Calculated properties

According to GGA-PBE, ZrRuPtSi₂ in I-4m2 has a unit-cell volume (Z = 2) of 157.9 Å³. According to PET-OMat-S (machine-learned potential), PbMgSe₂ in R-3m has a unit-cell volume (hexagonal axes) of 304.3 Å³ and a number of formula units Z of 3. According to r²SCAN, Ba₂PbO₄ in P4₂/ncm has a unit-cell volume of 499.5 Å³ and a number of formula units Z of 4. At the r²SCAN+D3(BJ) level, ScSbSe₃ in P2₁/m shows a unit-cell volume of 261.9 Å³ and a number of formula units Z of 2.